Calculated properties

According to r²SCAN, Au2GaZn8 (space group No. 12) has a nearest neighbours (Zn–Zn) of 2.53 Å, a nearest neighbours (Zn–Ga) of 2.57 Å and a nearest neighbours (Au–Zn) of 2.64 Å.
At the r²SCAN level, the (101) face of CoSiV (space group No. 62) (VSi termination above V) shows an outer atoms move out from slab middle (V) of -0.15 Å and an outer atoms move out from slab middle (Si) of 0.08 Å.
According to SevenNet-0 (machine-learned potential), GaScO3 (space group Cmcm) has an energy of formation of -2.62 eV per atom.
According to r2SCAN with HSE06 band edges, AlBa on amorphous HfSiO4 (remark: a learned potential made the glass; doubtful) has a hole barrier of 5.27 eV.
According to GGA-PBEsol, Ag2Br2HgI2 (space group No. 1) (biaxially strained by +1.5% in the (010) plane, cell otherwise fixed) (remark: doubtful) has a mean electronic relative permittivity of 5.334 and a long-wavelength refractive index (mean over directions) of 2.310.
According to r²SCAN, La2O7SbSc (space group No. 74) has a hole mass (along a) of 0.62 m_e, a hole mass (along b) of 2.8 m_e and a hole mass (along c) of 4.0 m_e.
According to optB88-vdW, a neutral vacant Se site (site 2 of 2) in GeSc4Se2Te (space group No. 10) (simulation box of 32 atoms) has a density of states within about 0.4 eV of the Fermi level of 0.500 states/eV per atom.
At the r²SCAN level, Cl6In2MnPb (space group No. 148) shows a hole mass (harmonic mean over directions) of 0.671 m_e and a largest spin moment on one atom of 4.506 μB.